First-principles data

1. beta-K2AgF4: r²SCAN unit-cell volume 242.5 Å³, number of formula units Z 2, volume per atom 17.32 Å³
2. rhombohedral Mo2RuNiSi2 (R3m, No. 160): MACE-MPA-0 (machine-learned potential) volume of the unit cell (hexagonal axes, Z = 3) 281.0 Å³
3. rhombohedral InGa3P2Sb2 (R3m, No. 160): SOGGA unit cell volume (hexagonal axes) 604.8 Å³, number of formula units Z 3, volume per atom 25.20 Å³
4. LaNi (Cmcm): r2SCAN+rVV10 volume of the unit cell 178.0 Å³, number of atoms in the cell 8, volume per atom 22.25 Å³
5. rhombohedral NaBiS2 (R-3m, No. 166): MACE-MPA-0+D3(BJ) (machine-learned potential) unit-cell volume (hexagonal axes, Z = 3) 278.6 Å³, volume per atom 23.22 Å³
6. hexagonal Li8GeO6 (P63cm, No. 185): LDA unit-cell volume (30 atoms) 263.9 Å³
7. monoclinic InSb3SeTe5 (Pm, No. 6): SevenNet-0+D3(BJ) (machine-learned potential) cell volume V 302.1 Å³, number of formula units Z 1
8. HfV2C2 (C2): PET-OMAD-S (machine-learned potential) conventional cell volume (20 atoms) 234.0 Å³
9. SrMoWS6 (C2): GGA-PBEsol conventional cell volume 412.7 Å³, number of formula units Z 2, volume per atom 22.93 Å³
10. monoclinic FeCoNi2 (Cm, No. 8): MACE-MPA-0 (machine-learned potential) volume of the unit cell (8 atoms) 89.95 Å³
11. hexagonal NiSn3 (P63/m, No. 176): r2SCAN+rVV10 unit cell volume 171.3 Å³, number of atoms in the cell 8, volume per atom 21.41 Å³
12. Pd5SnTeSe (Cmmm): r2SCAN+D3(BJ) volume of the conventional unit cell (Z = 4) 604.6 Å³, volume per atom 18.89 Å³
13. SnSiGe2O8 (Immm): SevenNet-l3i5+D3(BJ) (machine-learned potential) unit cell volume (24 atoms) 235.7 Å³
14. orthorhombic HfGa2 (Cmcm, No. 63): SevenNet-0 (machine-learned potential) volume of the conventional unit cell (Z = 4) 217.0 Å³
15. cubic MnO2 (Fd-3m, No. 227): HSE06 unit cell volume 515.0 Å³, number of formula units Z 16, volume per atom 10.73 Å³
16. hexagonal Sb2Te: r2SCAN+D4 cell volume V (9 atoms) 288.3 Å³
17. monoclinic LaBiS3 (P21/m, No. 11): r2SCAN+rVV10 unit cell volume 259.7 Å³, number of formula units Z 2
18. Cu2ZnTiS2Se2 (Fmm2): r2SCAN+SOC cell volume 649.8 Å³, number of atoms in the cell 32, volume per atom 20.30 Å³
19. cubic VPd2Al (Fm-3m, No. 225): HSE06 (remark: not the ground state) volume of the unit cell 236.9 Å³, number of atoms in the cell 16, volume per atom 14.81 Å³
20. In8Ga6AlMoF32 (P-1): r²SCAN unit cell volume (Z = 1) 738.2 Å³
21. orthorhombic CI3F (Pnma, No. 62): MACE-MPA-0+D3(BJ) (machine-learned potential) unit cell volume 679.8 Å³, number of formula units Z 4, volume per atom 33.99 Å³
22. tetragonal Li3VO4 (I-42m, No. 121): AM05 cell volume V (16 atoms) 172.7 Å³
23. rhombohedral Ni3Al4 (R-3m, No. 166): MEAM (force field) cell volume V (hexagonal axes, Z = 3) 284.9 Å³
24. hexagonal Pa2Co3Si (P63/mmc, No. 194): r²SCAN volume of the unit cell 175.4 Å³, number of atoms in the cell 12, volume per atom 14.62 Å³
25. orthorhombic CaMoO4 (Cmcm, No. 63): r²SCAN conventional cell volume 395.8 Å³, number of atoms in the cell 24
26. hexagonal W2V3C5 (P-6m2, No. 187): MACE-MPA-0 (machine-learned potential) conventional cell volume 97.84 Å³, number of atoms in the cell 10, volume per atom 9.784 Å³
27. hexagonal Zr4In3 (P6/mmm, No. 191): GGA-PBEsol volume of the unit cell (Z = 1) 150.6 Å³
28. Hf3N4 (Pnma): Hartree-Fock+SOC unit cell volume (28 atoms) 355.3 Å³, volume per atom 12.69 Å³
29. Ag2CdPbO4 (I-42m): HSEsol volume of the conventional unit cell 265.0 Å³, number of atoms in the cell 16
30. Hf4PdCu (P4/mmm): r²SCAN cell volume V (Z = 1) 113.5 Å³
31. gamma-TeO2 (P212121): SevenNet-l3i5 (machine-learned potential) unit cell volume 201.1 Å³, number of formula units Z 4
32. triclinic CaMnBr5Cl (P1, No. 1): rVV10 volume of the conventional unit cell 232.6 Å³, number of atoms in the cell 8